Calculated properties

Calculations on B1 CoC with WC yield a unit-cell volume (Z = 4) of 62.49 Å³.
With DFT (LDA), we obtain for Li2O (space group Fm-3m) a unit cell volume (12 atoms) of 90.59 Å³.
Calculations on SrZnO2 (space group Pnma) with DFT-r2SCAN yield a unit-cell volume (16 atoms) of 220.0 Å³.
With DFT-HSE06, we obtain for Li3Co3TaO7 (space group R3) a volume of the unit cell (hexagonal axes, Z = 3) of 394.0 Å³.
Calculations on Fe2VO5 (space group C2/c) with DFT-HSE06 yield a conventional cell volume of 390.1 Å³ and a number of formula units Z of 4.
Calculations on ZnSc2GeO6 (space group P-6m2) with DFT-r2SCAN yield a cell volume of 113.7 Å³, a number of atoms in the cell of 10 and a volume per atom of 11.37 Å³.
With DFT-PBEsol, we obtain for Ti2Cu3Ga (space group Cmmm) a unit-cell volume (Z = 2) of 163.5 Å³ and a volume per atom of 13.62 Å³.
Calculations on HfTeSe4 (space group P2/m) with optB86b-vdW yield a cell volume (6 atoms) of 159.5 Å³.
With DFT-HSE06, we obtain for SmSb2O4Cl (space group P4/mmm) a cell volume V (Z = 1) of 127.3 Å³.
Calculations on NaRb2TlF6 (space group R-3) with DFT-PBEsol yield a cell volume (hexagonal axes) of 514.7 Å³, a number of formula units Z of 3 and a volume per atom of 17.16 Å³.
With DFT-PBEsol, we obtain for Ca2Ge2Te3Se (space group Pm) a unit-cell volume of 220.2 Å³, a number of atoms in the cell of 8 and a volume per atom of 27.53 Å³.
With r2SCAN+rVV10, we obtain for half-Heusler ScPdSb a volume of the unit cell of 252.4 Å³ and a number of formula units Z of 4.
Calculations on TlInSeCl6 (space group I-4) with TM yield a cell volume V (Z = 2) of 460.2 Å³ and a volume per atom of 25.57 Å³.
With MACE-MPA-0 (machine-learned potential), we obtain for HfNi2Cu (space group I4/mmm) a unit cell volume of 107.3 Å³ and a number of atoms in the cell of 8.
With r2SCAN+rVV10, we obtain for KBiTe2 (space group Fd-3m) a unit cell volume of 2307 Å³ and a number of atoms in the cell of 64.
With DFT-PBEsol, we obtain for InAl2N3 (space group Pmn21) a volume of the conventional unit cell (Z = 2) of 143.3 Å³.
Calculations on GaAlN2 (space group Cm) with r2SCAN+SOC yield a conventional cell volume of 174.2 Å³ and a number of formula units Z of 4.
With DFT-PBEsol, we obtain for HfTiC2 (space group P4/mmm) a cell volume of 44.58 Å³ and a number of formula units Z of 1.
Calculations on Ca3N2 (space group C2/m) with DFT-r2SCAN yield a unit-cell volume of 369.0 Å³ and a number of formula units Z of 4.
With rVV10, we obtain for NbCr2Se6 (space group C2/m) a cell volume V (Z = 2) of 391.2 Å³.
Calculations on Ca2La3Ir2 (space group C2/m) with SevenNet-0 (machine-learned potential) yield a cell volume (Z = 2) of 426.8 Å³.
Calculations on Sr2Rh3PdSn4 (space group P-4m2) with DFT-r2SCAN yield a cell volume of 225.2 Å³ and a number of atoms in the cell of 10.
With DFT (LDA), we obtain for NiAs-type MgS (space group P63/mmc) a unit cell volume of 67.84 Å³ and a number of atoms in the cell of 4.
With PET-MAD-S 1.6 (machine-learned potential), we obtain for TiNbSi4 (space group F222) a volume of the unit cell (24 atoms) of 341.0 Å³.
With SevenNet-0 (machine-learned potential), we obtain for Mg4Cu2S5O (space group C2/m) a unit cell volume of 401.2 Å³ and a number of formula units Z of 2.
Calculations on Ga3AlAs3Sb (space group Cm) with GFN1-xTB (tight binding) yield a unit cell volume of 393.0 Å³ and a number of formula units Z of 2.
With DFT-PBEsol, we obtain for ZrSe2 (space group I-42d) a volume of the conventional unit cell (12 atoms) of 375.7 Å³.
Calculations on FrRb2TaTe4 (space group I-42m) with DFT-PBEsol yield a volume of the unit cell (Z = 2) of 699.7 Å³.
With r2SCAN+rVV10, we obtain for LuBiO2Cl2 (space group P4/nmm) a volume of the conventional unit cell (Z = 2) of 205.9 Å³.
Calculations on HfZrIn (space group I4mm) with DFT-r2SCAN yield a unit cell volume of 134.3 Å³ and a number of atoms in the cell of 6.
Calculations on GaGeO3 (space group Cc) with DFT-r2SCAN yield a cell volume of 497.2 Å³ and a number of formula units Z of 8.
Calculations on Hf5TiS6 (space group P-62m) with DFT-PBEsol yield a unit cell volume of 195.6 Å³ and a number of formula units Z of 1.